{"compound": "Ge4 N3 Ti5", "space_group": "R-3m", "method": "r²SCAN", "volume of the unit cell (hexagonal axes, 36 atoms) [Å³]": 473.0}
{"compound": "Pt1 Rh1 W1", "space_group": "I4mm", "method": "optB86b-vdW", "volume of the unit cell (6 atoms) [Å³]": 89.71, "volume per atom [Å³]": 14.95}
{"compound": "Fe1 Ni10 Pt1", "space_group": "C2/m", "method": "HSE12", "volume of the unit cell [Å³]": 285.3, "number of formula units Z": 2}
{"compound": "AlNi", "space_group": "C2/m", "method": "SevenNet-0 (machine-learned potential)", "volume of the unit cell (Z = 10) [Å³]": 260.0}
{"compound": "Ba2SnTiO6", "space_group": "Fm-3m", "method": "WC", "volume of the unit cell (Z = 4) [Å³]": 538.4, "volume per atom [Å³]": 13.46}
{"compound": "ordered InP0.6As0.4", "space_group": "R3m", "method": "GGA-PBEsol", "volume of the unit cell (hexagonal axes) [Å³]": 795.2, "number of atoms in the cell": 30, "volume per atom [Å³]": 26.51}
{"compound": "Ca1 Ge1 O8 Se2", "space_group": "R-3m", "method": "MACE-MPA-0 (machine-learned potential)", "volume of the unit cell (hexagonal axes, 36 atoms) [Å³]": 519.6, "volume per atom [Å³]": 14.43}
{"compound": "Hf1 Pd1 Ti1", "space_group": "P4/nmm", "method": "vdW-DF3-opt2", "volume of the unit cell (Z = 2) [Å³]": 104.3}